hexagonal Cu3FeRh4O9 in P-6m2, transition: Néel; HSE06 fit to orders; paramagnetic Curie temperature θp by energy-mapping analysis with HSE06 -1822 K
tetragonal LaZn2PN4 in I-42m; r2SCAN; E_above_hull 0.0 meV per atom; cohesive energy Ec 4.55 eV/atom; calculated density 6.20 g/cm3
RbKMnCl4 in P21/m; r2SCAN+U+rVV10 shifted to the HSE06 gap; long-wavelength refractive index 1.61; high-frequency dielectric constant 2.60; real part of the complex refractive index at 589 nm 1.63; long-wavelength birefringence 0.015; birefringence Δn at 589 nm 0.016; reciprocal dispersive power 44
a-(In0.6Al0.4)2O3; r2SCAN+rVV10 (remark: a learned potential made the glass); cv (harmonic, 100 K) 0.178 J/(g K); cv (harmonic, 150 K) 0.269 J/(g K); cv (harmonic, 200 K) 0.343 J/(g K); cv (harmonic, 250 K) 0.399 J/(g K); cv (harmonic, 300 K) 0.441 J/(g K); cv (harmonic, 400 K) 0.497 J/(g K)
CaMn(CO3)2 in R-3, (10-14) surface; HSE06, as a correction to r2SCAN+rVV10; surface IP_HSE06 6.45 eV; E_vac − E_CBM (HSE06, most stable face) 1.00 eV
tetragonal ordered LiCuHg0.5Zn0.5SnS4 in P-4; r2SCAN; calculated density 4.38 g/cm3; energy relative to the most stable decomposition products 10 meV per atom; cohesive energy Ec 3.40 eV/atom
Nb6C in P-31m, on the lattice of Zr6C; HSEsol; theoretical bandgap 0.00 eV
Si1.875Fe1.125N4 in P6_3/m, randomly mixed alloy; r2SCAN; site-averaged size of the atomic-sphere spin moment on iron 2.72 μ_B; site-averaged size of the atomic-sphere spin moment on nitrogen 0.05 μ_B
hexagonal Ca5ZnPb3 in P6_3/mcm; r2SCAN; imaginary part of the interband dielectric function at 3 eV 8.8; imaginary part of the interband dielectric function at 5 eV 5.4
tetragonal Hf2CoCu in P4/mmm; r2SCAN; elastic modulus c11 209 GPa; elastic modulus c12 97.9 GPa; elastic modulus c13 113 GPa; elastic modulus c33 214 GPa; elastic modulus c44 72.7 GPa; elastic modulus c66 75.6 GPa
orthorhombic RhPt5Cu2 in Pbam; r2SCAN; Rh 4d contribution to N(EF) in states per eV per Rh atom 1.18; Pt 5d contribution to N(EF) in states per eV per Pt atom 0.62; Cu 3d contribution to N(EF) in states per eV per Cu atom 0.24
tetragonal Hf4Pd5In in P4/mmm; SevenNet-l3i5 (machine-learned potential) (remark: without LO-TO splitting); top zone-centre optical mode 141 1/cm
BaAl2Si2O8 in P-3, (10-11) surface, ending in AlO over O; r2SCAN; surface formation energy 0.93 J/m²
tetragonal BPSe4 in I-4; r2SCAN (remark: signs depend on the cell's orientation); optical-phonon contribution to the Pockels tensor element r41 -0.62 pm/V; optical-phonon contribution to the Pockels tensor element r63 -0.45 pm/V; optical-phonon contribution to the Pockels tensor element r13 -0.81 pm/V; optical-phonon contribution to the Pockels tensor element r51 -0.08 pm/V
orthorhombic GdScS2I2 in Pmm2; r2SCAN+rVV10; antiferromagnetic-to-paramagnetic transition temperature 1.2 K; magnetic ordering temperature in the mean-field approximation 5.6 K; Curie–Weiss θ -6.8 K; bandwidth of spin-wave excitations 0.42 meV; spin-wave velocity vsw (maximum) 0.31 km s⁻¹
tetragonal SrNi2Si2N in I4/mmm, +3% uniaxial strain parallel to [100]; PBEsol; lowest Γ-point phonon frequency excluding acoustic modes (imaginary reported as negative) 131.0 1/cm
RbLiF2 in C2/c; r2SCAN; CBM effective mass 0.56 mₑ
orthorhombic NiPd14Ga in Amm2; r2SCAN; ⟨q_Bader⟩(Ni) 0.38 e; ⟨q_Bader⟩(Pd) -0.08 e; ⟨q_Bader⟩(Ga) 0.70 e
K2NiF4-type Cs2AgF4 in I4/mmm; r2SCAN; real permittivity ε′ at 633 nm 1.7; imaginary relative permittivity (2nk) at 633 nm 0.07
rhombohedral AsSb2Te4 in R-3m; rev-vdW-DF2; V/N 30.5 Å³/atom
tetragonal Ba2Ga3Te6O16F5 in P4/mbm; r2SCAN shifted to the HSE06 gap; long-wavelength refractive index 1.91; high-frequency dielectric constant 3.66; real part of the complex refractive index at 589 nm 1.96; long-wavelength birefringence 0.038; birefringence Δn at 589 nm 0.040; reciprocal dispersive power 31
triclinic OsCl2F3 in P-1; r2SCAN+rVV10; ⟨q_Bader⟩(Os) 2.27 e; ⟨q_Bader⟩(Cl) -0.27 e; ⟨q_Bader⟩(F) -0.58 e
KZr2PbO6 in C2/c; r2SCAN; density of states within about 0.4 eV of the Fermi energy 0.216 states/eV per atom
trigonal NiPd3InSb in P3m1; OFR2; theoretical bandgap 0.00 eV
LuScSb in I4/mmm; PBEsol (remark: without LO-TO splitting); top zone-centre optical mode 253 1/cm
tetragonal LaY(AsO4)2 in I-4; r2SCAN; root-mean-square displacement of oxygen along the c axis at 298 K 0.086 Å; root mean square atomic displacement (O, ⊥ c, 298 K) 0.084 Å
monoclinic Zr4C2O in C2/m; r2SCAN (remark: metallic, and in good metals electrons carry most of the heat); bulk/shear modulus ratio 1.63; P-wave velocity VP 6.94 km s⁻¹; sound velocity vT (shear mode) 4.03 km s⁻¹; average sound velocity 4.47 km s⁻¹; Debye temperature 545 K; κL,min 1.4 W/mK
monoclinic Na5TcO6 in C2/m; r2SCAN; heat of formation -1.74 eV/atom
trigonal Zr2Ni4AlSb in P-3m1; r2SCAN; Zr 4d electron count per atom (filled states) 3.1; Zr 4d-band center vs. EF (occupied states) -2.50 eV; Ni 3d electron count per atom (filled states) 8.9; Ni 3d-band center vs. EF (occupied states) -2.13 eV; Al 3p electron count per atom (filled states) 2.5; Al 3p-band center vs. EF (occupied states) -2.96 eV
Ca2FeCo3Si2P2 in C2, -2.4% biaxial strain in the (001) plane; r2SCAN; lowest Γ-point phonon frequency excluding acoustic modes (imaginary reported as negative) 180.9 1/cm
orthorhombic Pr4Mg5Ge6 in Cmc2_1; r2SCAN; average volume of praseodymium atoms by Bader partitioning 22.9 Å^3; average volume of magnesium atoms by Bader partitioning 7.2 Å^3; average volume of germanium atoms by Bader partitioning 38.6 Å^3
tetragonal Ti2PdZn (100) in I4/mmm, 5.8 Å slab; PBEsol; density of states within about 0.2 eV of the Fermi energy 1.284 states/eV per atom